First-principles data

Fe₃GaO₆ (Cm) / r2SCAN+U / energy gain ΔE of the spin-spiral (SS) state vs. the lowest collinear state 4.4 meV per magnetic atom / spin-spiral rotation angle per unit length 256 ° per nm / spin-spiral period length 2π/q 14 Å / departure from collinearity between the closest mutually rotated neighbouring moments in the spiral 79 deg